Calculated properties

cubic Ag1 Fe4 Zr1 (F-43m) by r2SCAN meta-GGA => net spin moment 1.5 μ_B/atom
monoclinic Co2 Cu3 Ni4 Pt1 (C2) by r2SCAN meta-GGA => E_form 0.0 eV/atom
triclinic C8H16Mn3N6O16 (P-1) by r2SCAN+U+rVV10 => net spin moment 0.1 μ_B/atom
monoclinic F6 In2 V1 (P2_1/c) by r2SCAN+U => net spin moment 0.0 μ_B/atom
C40H24F4N2O8Ru2 (P-1) by r2SCAN+rVV10 => closest H–C contact distance 1.08 angstrom, closest C–O contact distance 1.27 angstrom, closest C–F contact distance 1.34 angstrom, closest N–C contact distance 1.35 angstrom, shortest C–C bond length 1.37 angstrom, closest Ru–O contact distance 2.04 angstrom
trigonal mercury telluride (P3_221), Pm(Hg) center, growth conditions giving the lowest defect formation energy by r2SCAN+rVV10 with HSE06 band edges (remark: further charges may be stable) => E_f(q = +1, EF = E_VBM) 0.56 eV, E_f(q = -1, EF = E_VBM) 2.33 eV
orthorhombic Fe1 Pd3 (Imm2) by r2SCAN meta-GGA => net spin moment 1.1 μ_B/atom; vs lab value: Fe1 Pd3 (Cu3Au type (L1_2), Pm-3m): saturation moment per atom = 0.975 μB
tetragonal Cd1 In2 N4 Si1 (I-42m), at 10 GPa by PET-MAD-S 1.6 (machine-learned potential) (remark: without LO-TO splitting) => highest optical phonon frequency at Γ 834 cm^-1
Zn2PtBr8 (C2/m) by r2SCAN+rVV10 shifted to the HSE06 gap => calculated offset of the absorption onset above the band gap 0.11 eV, direct absorption edge (α = 10 μm⁻¹) 2.49 eV, direct absorption coefficient at 589 nm 0.00 per μm, η_max of an ideal 0.5 μm thick solar cell (direct transitions only) 13.9 %
WTeSe/MoSe2 heterobilayer by r2SCAN+rVV10 => interlayer binding energy per unit area 17.43 meV Å⁻², d_int 3.526 angstrom, interface dipole barrier -0.021 eV
tetragonal Al4 Ga2 La1 Pd1 (P4/mmm) by r2SCAN meta-GGA => E_form -0.7 eV/atom
CaCoC (P21/c) by r2SCAN meta-GGA => mean net atomic charge of Ca from Bader analysis 1.35 e, mean net atomic charge of Co from Bader analysis -0.04 e, mean net atomic charge of C from Bader analysis -1.31 e